First-principles data

Q: What does r2SCAN give for rhombohedral Na3Li3HgCl8 in R-3m, rhombohedral?
A: The Hg 5d orbital occupancy per atom is 10, the mean energy of the filled mercury 5d states measured from the valence band edge is -5.15 eV, the Cl 3p orbital occupancy per atom is 5.7 and the mean energy of the filled chlorine 3p states measured from the valence band edge is -1.66 eV.

Task: estimate the r²SCAN+rVV10 result for C16H12BrN3S in P-1.
Answer: S 3p orbital occupancy per atom 3.1, mean energy of the filled sulfur 3p states measured from the valence band edge -5.37 eV, Br 4p orbital occupancy per atom 5.0 and mean energy of the filled bromine 4p states measured from the valence band edge -3.88 eV

Q: What does r²SCAN+U+rVV10 give for trigonal ScInVCl6 in P-31c, trigonal?
A: The Sc 3d orbital occupancy per atom is 1.5, the In 5s orbital occupancy per atom is 1.9, the mean energy of the filled indium 5s states measured from the valence band edge is -2.49 eV, the In 5p orbital occupancy per atom is 0.7, the V 3d orbital occupancy per atom is 3.6 and the mean energy of the filled vanadium 3d states measured from the valence band edge is -0.90 eV.

Task: estimate the r2SCAN result for Ca4MgAl2 in R-3m.
Answer: Al 3p orbital occupancy per atom 3.7 and band center ε_3p − EF of occupied Al states -0.91 eV

Q: What does r2SCAN give for CaLaO2(O2) in Cm?
A: The La 5d orbital occupancy per atom is 1.2, the mean energy of the filled lanthanum 5d states measured from the valence band edge is -2.13 eV, the La 4f orbital occupancy per atom is 0.2, the mean energy of the filled lanthanum 4f states measured from the valence band edge is -1.41 eV, the O 2p orbital occupancy per atom is 4.6 and the mean energy of the filled oxygen 2p states measured from the valence band edge is -2.61 eV.

Q: What does r2SCAN give for cubic Y4PtIn in F-43m, cubic?
A: The In 5p orbital occupancy per atom is 2.5 and the band center ε_5p − EF of occupied In states is -2.04 eV.

Q: What does r2SCAN give for UAs2 in Pnma?
A: The U 6d orbital occupancy per atom is 2.7, the U 5f orbital occupancy per atom is 2.9, the band center ε_5f − EF of occupied U states is -0.78 eV, the As 4s orbital occupancy per atom is 1.5, the band center ε_4s − EF of occupied As states is -10.55 eV and the As 4p orbital occupancy per atom is 3.3.

Q: What does r²SCAN+U+rVV10 give for orthorhombic FeH2Cl2 in Cccm, orthorhombic?
A: The Fe 3d orbital occupancy per atom is 6.2, the mean energy of the filled iron 3d states measured from the valence band edge is -3.73 eV, the H 1s orbital occupancy per atom is 1.0, the mean energy of the filled hydrogen 1s states measured from the valence band edge is -4.42 eV, the Cl 3p orbital occupancy per atom is 5.6 and the mean energy of the filled chlorine 3p states measured from the valence band edge is -2.86 eV.

Q: What does r2SCAN give for hexagonal Hf5CuSb3 in P63/mcm, hexagonal?
A: The Sb 5p orbital occupancy per atom is 3.5 and the band center ε_5p − EF of occupied Sb states is -4.13 eV.

Q: What does r2SCAN give for hexagonal CaPt3Ga2 in P6/mmm, hexagonal?
A: The Pt 5d orbital occupancy per atom is 9.1, the band center ε_5d − EF of occupied Pt states is -3.69 eV, the Ga 4s orbital occupancy per atom is 1.2, the band center ε_4s − EF of occupied Ga states is -7.37 eV, the Ga 4p orbital occupancy per atom is 2.4 and the band center ε_4p − EF of occupied Ga states is -4.05 eV.

Q: What does r2SCAN give for monoclinic Sr2PdCmO6 in P21/c, monoclinic?
A: The O 2p orbital occupancy per atom is 4.9 and the band center ε_2p − EF of occupied O states is -2.68 eV.

Task: estimate the r²SCAN+rVV10 result for monoclinic Sr3CaLa2Te6 in C2/m, monoclinic.
Answer: La 5d orbital occupancy per atom 2.2, La 4f orbital occupancy per atom 0.2, band center ε_4f − EF of occupied La states -2.63 eV, Te 5s orbital occupancy per atom 1.7, band center ε_5s − EF of occupied Te states -12.09 eV and Te 5p orbital occupancy per atom 5.0

Q: What does r²SCAN+U give for tetragonal RbNa2MoO4 in I-42m, tetragonal?
A: The Rb 4p orbital occupancy per atom is 5.9, the mean energy of the filled rubidium 4p states measured from the valence band edge is -11.99 eV, the Mo 4d orbital occupancy per atom is 3.7, the mean energy of the filled molybdenum 4d states measured from the valence band edge is -5.62 eV, the O 2p orbital occupancy per atom is 5.0 and the mean energy of the filled oxygen 2p states measured from the valence band edge is -4.52 eV.

Task: estimate the r²SCAN+U result for orthorhombic KNpO3 in Pnma, orthorhombic.
Answer: K 3p orbital occupancy per atom 6.0, mean energy of the filled potassium 3p states measured from the valence band edge -12.91 eV, Np 6d orbital occupancy per atom 1.6, mean energy of the filled neptunium 6d states measured from the valence band edge -3.85 eV, Np 5f orbital occupancy per atom 3.6 and mean energy of the filled neptunium 5f states measured from the valence band edge -1.64 eV

Task: estimate the r2SCAN result for tetragonal Sr2Cu4Sn3Ge in P-4m2, tetragonal.
Answer: Cu 3d orbital occupancy per atom 9.7, band center ε_3d − EF of occupied Cu states -3.19 eV, Sn 5s orbital occupancy per atom 1.6, band center ε_5s − EF of occupied Sn states -7.41 eV, Sn 5p orbital occupancy per atom 3.4 and band center ε_5p − EF of occupied Sn states -2.54 eV

Task: estimate the r2SCAN result for tetragonal Ca2Pd4SbAs3 in P-4m2, tetragonal.
Answer: Pd 4d orbital occupancy per atom 9.3, band center ε_4d − EF of occupied Pd states -3.43 eV, Sb 5s orbital occupancy per atom 1.7, band center ε_5s − EF of occupied Sb states -9.60 eV, Sb 5p orbital occupancy per atom 3.4 and band center ε_5p − EF of occupied Sb states -3.80 eV